Computed values

When Mg5Bi2Te2 in I-42d is calculated with r2SCAN+rVV10, the ΔHf is -0.62 eV per atom.
When SnLi8 in I4/mmm, #139 is calculated with r²SCAN, the cell volume per atom is 19.5 Å³ per atom.
We ran PBEsol on FeAlAg2Cl6I2 in P1, #1 (2 + 2 superlattice) and found that its magnetization M is 0.42 μ_B/atom.
We ran HSE06 on HfIrSi in Pnma and found that its calculated band gap is 0.00 eV. Experiment gives HfIrSi (Pnma) a band gap of 0 eV (C37 (Co2Si type), a metal, no gap).
When Mn2SiSe4 in Pnma, #62 is calculated with r2SCAN and PBEsol+U, the ε(0) is 13.8.
When Au11Mn3 in C2/m, #12 is calculated with r²SCAN, the magnetization M is 0.00 μ_B/atom.
We ran HSE06+SOC on In3Cs2 in I4/mmm, #139 and found that its Seebeck coefficient at zero doping and 300 K with 1/τ(E) ∝ DOS(E) is -313 μV K⁻¹, its Seebeck coefficient at zero doping and 600 K with 1/τ(E) ∝ DOS(E) is -184 μV K⁻¹ and its Seebeck coefficient at zero doping and 900 K with 1/τ(E) ∝ DOS(E) is -135 μV K⁻¹.
We ran SOGGA on F_i^{×} in Ga2CdSe2Te2 in P1, #1 (35-atom cell) and found that its calculated widest gap in the density of states around EF is 1.135 eV and its calculated HOMO-LUMO gap is 0.000 eV.
We ran r²SCAN on Ag4Mg5La in P4/mmm, #123 and found that its EFG tensor eigenvalue Vzz for La is -17.8 ×10²¹ V/m², its electric field gradient asymmetry η at the lanthanum nucleus is 0.00, its absolute value of the nuclear quadrupole coupling constant of lanthanum is 88.8 MHz and its maximum lanthanum nuclear quadrupole resonance (NQR) frequency is 19.0 MHz.
When CaLa2SnC in P4/mmm is calculated with vdW-DF, the density of states within about 0.4 eV of the Fermi energy is 0.325 states/eV per atom.
We ran HSE06+SOC on the InP/CdxMg1−xSe (x = 0.125) heterojunction grown on InP(110) and found that its VBO (InP − Cd0.125Mg0.875Se) is 1.166 eV, its calculated band gap of InP is 1.384 eV and its calculated band gap of Cd0.125Mg0.875Se is 3.155 eV.
When AlAuPd in Cmcm, #63 is calculated with r²SCAN, the wavelength of the dip in reflectivity is 460 nm and the reflectivity at the dip wavelength is 37 %.
We ran r2SCAN+rVV10 on HgKSbS3 in C2/c, #15 and found that its valence-band hole effective mass at an angle of 9° to a is 0.99 m0, its mh at 9° to the (001) plane normal is 1.4 m0 and its hole eff. mass (b direction) is 3.1 m0.
We ran r²SCAN on a Hf2MgN3(10-12) slab in P-3m1, #164 and found that its electron work function is 2.11 eV.
When SnZnRh2 in Fm-3m, #225 is calculated with r²SCAN, the C_abs/V of a small sphere in water (400–700 nm) is 17 μm²/μm³ and the C_abs/V of a small sphere in water (700–1350 nm) is 7.7 μm²/μm³.
When Mg_Sc in Mo2ScCsO8 in P-3m1, #164 (in the growth that favours it most) is calculated with r2SCAN with HSE06 band edges (remark: further charges may be stable), the defect formation energy ΔHD,q (q = +1, EF = EV) is 2.25 eV, the defect formation energy ΔHD,q (q = 0, EF = EV) is 1.81 eV and the defect formation energy ΔHD,q (q = -1, EF = EV) is 3.22 eV.